DFT results

InAlCO in P63mc
functional: DFT (PBEsol)
cell volume V (Z = 2): 98.40 Å³
volume per atom: 12.30 Å³

ZrNbN in P4/nmm, no. 129
functional: vdW-DF-cx
volume of the unit cell (6 atoms): 85.49 Å³

Y2GeO2 in I4/mmm, no. 139
functional: r2SCAN+rVV10
conventional cell volume: 186.9 Å³
number of formula units Z: 2
volume per atom: 18.69 Å³

Pb3PdVO6 in R-3c, no. 167
functional: PBE+U
cell volume (hexagonal axes, Z = 6): 984.7 Å³

perovskite SrHfS3
functional: r2SCAN meta-GGA
unit cell volume: 465.6 Å³
number of formula units Z: 4
volume per atom: 23.28 Å³

GeHf2O6 in C2, no. 5
functional: DFT (PBE)
unit cell volume (18 atoms): 381.0 Å³

Cu2PdH2 in I4/mmm, no. 139
functional: DFT (PBEsol)
unit-cell volume (Z = 2): 86.12 Å³
volume per atom: 8.612 Å³

TiTaGeC in P-6m2
functional: r2SCAN meta-GGA
conventional cell volume: 109.4 Å³
number of formula units Z: 2
volume per atom: 13.67 Å³

CuAlSnS4 in I-4, no. 82
functional: SevenNet-l3i5 (machine-learned potential)
conventional cell volume: 314.6 Å³
number of formula units Z: 2
volume per atom: 22.47 Å³

NiTe in Cmcm, no. 63
functional: r2SCAN meta-GGA
volume of the conventional unit cell: 155.9 Å³
number of atoms in the cell: 8

Y5Sn in Cmmm
functional: r2SCAN meta-GGA
volume of the unit cell (12 atoms): 363.8 Å³

HfCrC2 in P4/mmm, no. 123
functional: DFT (PBE)
remark: not the ground state; doubtful: the cell isn't fully relaxed
volume of the conventional unit cell: 43.48 Å³
number of formula units Z: 1
volume per atom: 10.87 Å³

Mn3ZnN antiperovskite
functional: r2SCAN+rVV10
volume of the unit cell (Z = 1): 61.00 Å³

ScPtAuCu in Pmmm, no. 47
functional: rMS-RPBEl
unit cell volume: 63.45 Å³
number of atoms in the cell: 4

BaCu4As2 in R-3m, no. 166
functional: AM05
unit-cell volume (hexagonal axes, 21 atoms): 367.7 Å³
volume per atom: 17.51 Å³

bcc Mo
functional: DFT-LDA
unit cell volume (2 atoms): 30.25 Å³

K6OTe2 in P-3m1, no. 164
functional: r2SCAN+rVV10
unit cell volume (Z = 1): 286.2 Å³
volume per atom: 31.80 Å³

LaCuSi3 in I4mm, no. 107
functional: PET-MAD-S 1.6 (machine-learned potential)
volume of the conventional unit cell: 173.9 Å³
number of formula units Z: 2

TcSb2 in Pnnm
functional: r2SCAN meta-GGA
conventional cell volume (6 atoms): 134.6 Å³

HgGa4As4S in R3m, no. 160
functional: MACE-MPA-0 (machine-learned potential)
volume of the unit cell (hexagonal axes): 731.6 Å³
number of formula units Z: 3

Sc3GeN in Pm-3m
functional: DFT-LDA
volume of the unit cell: 77.87 Å³
number of atoms in the cell: 5

Sr3Nb2CS4 in P2/c, no. 13
functional: r2SCAN+rVV10
unit cell volume: 1797 Å³
number of atoms in the cell: 80

Y3Sn5 in Fdd2, no. 43
functional: r2SCAN meta-GGA
unit cell volume (64 atoms): 1739 Å³

ordered Al1.5In0.5S3 in R3, no. 146
functional: r2SCAN meta-GGA
unit cell volume (hexagonal axes, 30 atoms): 552.4 Å³

AlBNP in R3m
functional: PET-OMat-S (machine-learned potential)
volume of the conventional unit cell (hexagonal axes, 12 atoms): 139.6 Å³
volume per atom: 11.63 Å³

TaVO5 in I4mm
functional: MACE-MPA-0 (machine-learned potential)
unit-cell volume: 246.0 Å³
number of formula units Z: 2

Zr2RuSi2 in P4/mbm, no. 127
functional: DFT (PBEsol)
volume of the unit cell (Z = 2): 163.3 Å³
volume per atom: 16.33 Å³

Cd2TiSiO6 in Fm-3m, no. 225
functional: MACE-MPA-0 (machine-learned potential)
unit cell volume (Z = 4): 419.6 Å³

ZnMoO4 in C2/c, no. 15
functional: rVV10
volume of the conventional unit cell: 295.6 Å³
number of atoms in the cell: 24

Sc2TiTe4 in C2/m, no. 12
functional: r2SCAN+rVV10
volume of the unit cell (Z = 2): 385.8 Å³

ordered RhSn0.5Ge0.5 in P2_1, no. 4
functional: r2SCAN meta-GGA
unit-cell volume: 127.5 Å³
number of atoms in the cell: 8
volume per atom: 15.94 Å³

Ba2TaSbO6 in R3, no. 146
functional: HSE06 hybrid DFT
unit cell volume (hexagonal axes): 493.5 Å³
number of atoms in the cell: 30
volume per atom: 16.45 Å³